Calculations on orthorhombic Hf3SnC (No. 63) with r2SCAN yield a Hf 5d orbital occupancy per atom of 3.0, a hafnium 5d band centre (filled states only, Fermi level at zero) of -2.48 eV, a Sn 5s orbital occupancy per atom of 1.3, a tin 5s band centre (filled states only, Fermi level at zero) of -8.29 eV, a Sn 5p orbital occupancy per atom of 3.0 and a tin 5p band centre (filled states only, Fermi level at zero) of -3.15 eV.
With r2SCAN, we obtain for tetragonal La4Al3O10 (No. 139) an O 2p orbital occupancy per atom of 5.0 and an oxygen 2p band centre (filled states only, Fermi level at zero) of -6.45 eV.
With r2SCAN, we obtain for tetragonal HfNi2ZnSb2 (No. 122) a Hf 5d orbital occupancy per atom of 3.2, a hafnium 5d band centre (filled states only, Fermi level at zero) of -3.17 eV, a Ni 3d orbital occupancy per atom of 8.9, a nickel 3d band centre (filled states only, Fermi level at zero) of -2.70 eV, a Zn 3d orbital occupancy per atom of 10 and a zinc 3d band centre (filled states only, Fermi level at zero) of -7.86 eV.
Calculations on Pd2AuZn6 (P-62m) with r2SCAN yield a Pd 4d orbital occupancy per atom of 9.6, a palladium 4d band centre (filled states only, Fermi level at zero) of -3.35 eV, an Au 5d orbital occupancy per atom of 9.8, a gold 5d band centre (filled states only, Fermi level at zero) of -5.40 eV, a Zn 3d orbital occupancy per atom of 10 and a zinc 3d band centre (filled states only, Fermi level at zero) of -7.66 eV.